DFT results

compound; space group; theory; result
Na₃Fe₂ZnF₉; P4/mmm; PBE+U; conventional cell volume (Z = 1) 207.0 Å³
In₂AsSb; P4̄m2; GGA-PBEsol; "conventional cell volume 125.6 Å³; number of formula units Z 1"
In₂GaAs₃; I4̄m2; GGA-PBE; "conventional cell volume 332.0 Å³; number of formula units Z 2"
cristobalite-type GeO₂; P4₁2₁2; PET-OMAD-S+D3(BJ) (machine-learned potential); conventional cell volume (Z = 4) 166.8 Å³
Y₃Zn₂CdIn₆; C2/m; GGA-PBEsol; "conventional cell volume 532.3 Å³; number of atoms in the cell 24"
ordered In₀.₅Ga₀.₅P; Pmc2₁; GGA-PBE; conventional cell volume (8 atoms) 188.1 Å³
MgV₆O₁₄(OH)₂·2H₂O; P1; r2SCAN+U; "conventional cell volume 349.4 Å³; number of formula units Z 1"
FePd₃Ag; Cmcm; PET-OMat-S (machine-learned potential); "conventional cell volume 304.9 Å³; number of atoms in the cell 20"
Ti2Ru; P-3m1; WC; "conventional cell volume 88.76 Å³; number of atoms in the cell 6"
SiGe5P8; Pm; GGA-PBE; conventional cell volume (14 atoms) 333.7 Å³
Al3PAs2; I-4m2; PW91; "conventional cell volume 270.9 Å³; number of formula units Z 2; volume per atom 22.58 Å³"
RbHgScF₆; P312; HISS+SOC; "conventional cell volume (Z = 1) 175.2 Å³; volume per atom 19.46 Å³"
cubic PbZrO3; Pm-3m; r²SCAN; "conventional cell volume 72.07 Å³; number of atoms in the cell 5; volume per atom 14.41 Å³"
CsRbCdSiSe4; Pca21; r2SCAN+rVV10; conventional cell volume (Z = 8) 2009 Å³
Sr3NiSb2O9; P-3m1; MACE-MPA-0 (machine-learned potential); "conventional cell volume (15 atoms) 198.0 Å³; volume per atom 13.20 Å³"
Cs3TaTe4; I-43m; r2SCAN+rVV10; "conventional cell volume 748.6 Å³; number of atoms in the cell 16"